First-principles data

compound & symmetry & theory & remark & result \\
\hline
monoclinic MgCd$_3$S$_2$Te$_2$ & Pm & r2SCAN & - & unit cell volume (8 atoms) 235.6 Å³ \\
LiBiGe2O6 & P4/mmm & PBE & - & volume of the conventional unit cell (10 atoms) 109.3 Å³ \\
tetragonal bismuth silver gallium sulfide BiAg$_2$GaS$_4$ & I$\bar{4}$ & r2SCAN+D3(BJ)-ATM & - & unit cell volume 390.6 Å³; number of atoms in the cell 16 \\
monoclinic intermetallic Ca$_4$Ni$_4$Cd & C2/m & PBEsol & - & unit-cell volume 367.2 Å³; number of atoms in the cell 18 \\
rhombohedral zirconium tin selenide ZrSn$_2$Se$_6$ & R$\bar{3}$ & rVV10 & doubtful: it relaxed to a cell whose proportions differ from the given one's by over 8% & conventional cell volume (hexagonal axes) 728.7 Å³; number of formula units Z 3 \\
HfNbW₂Si₄ & Pmm2 & r2SCAN & - & cell volume 126.4 Å³; number of atoms in the cell 8 \\
Mn2Fe3Co & P4/nmm & r2SCAN & - & unit-cell volume (Z = 2) 148.3 Å³ \\
triclinic lithium niobium oxide LiNb$_8$O$_{16}$ & P$\bar{1}$ & r2SCANh & - & unit cell volume (Z = 1) 283.5 Å³ \\
Na3PdAs3 & C2/m & r2SCAN & - & cell volume 591.4 Å³; number of formula units Z 4 \\
monoclinic lithium silver fluoride LiAgF$_4$ & C2/c & r2SCAN & - & unit cell volume (24 atoms) 287.8 Å³ \\
monoclinic PtNi$_3$GeSi$_3$ & Pm & PET-OMat-S (machine-learned potential) & - & unit cell volume 106.9 Å³; number of atoms in the cell 8 \\
rhombohedral intermetallic Ca$_2$PtCu$_3$ & R$\bar{3}$m & r2SCAN & - & unit cell volume (hexagonal axes, Z = 3) 309.7 Å³ \\
rhombohedral scandium yttrium oxide Sc$_3$YO$_6$ & R$\bar{3}$ & r2SCAN+D3(BJ) & - & cell volume V (hexagonal axes, 60 atoms) 757.8 Å³ \\
Fr5HF4 & I4/m & r2SCAN+D4+SOC & - & volume of the unit cell 590.2 Å³; number of formula units Z 2; volume per atom 29.51 Å³ \\
Li6TlTe & R-3m & r2SCAN & - & unit cell volume (hexagonal axes) 467.0 Å³; number of atoms in the cell 24 \\
Ba2AuAs & Fm-3m & PBE & - & unit-cell volume (16 atoms) 514.7 Å³ \\
monoclinic potassium silver scandium bromide KAgSc$_2$Br$_8$ & P2/m & r2SCAN+rVV10 & - & conventional cell volume (Z = 1) 359.6 Å³; volume per atom 29.97 Å³ \\
VW3 & I4/mmm & r2SCAN+rVV10 & - & volume of the conventional unit cell (Z = 2) 120.9 Å³; volume per atom 15.11 Å³ \\
orthorhombic intermetallic GdPdIn$_2$ & Cmcm & r2SCAN & - & cell volume V 356.6 Å³; number of atoms in the cell 16 \\
rhombohedral intermetallic MgMnAu$_3$Sn & R3m & PBEsol & not the ground state & cell volume (hexagonal axes, Z = 3) 338.8 Å³; volume per atom 18.82 Å³ \\
InGaO2 & P4mm & rev-vdW-DF2 & - & conventional cell volume 65.11 Å³; number of formula units Z 1; volume per atom 16.28 Å³ \\
tetragonal intermetallic Ti$_4$IrPd & P4/mmm & HSE06 & - & unit-cell volume (6 atoms) 93.03 Å³ \\
monoclinic potassium lithium tin selenide K$_2$Li$_2$SnSe$_4$ & C2/m & r2SCAN+D3(BJ)-ATM & - & cell volume (Z = 2) 437.5 Å³; volume per atom 24.30 Å³ \\
cubic gold zirconium sulfide AuZr$_2$S$_4$ & Fd$\bar{3}$m & r2SCAN & - & unit cell volume (Z = 8) 1215 Å³ \\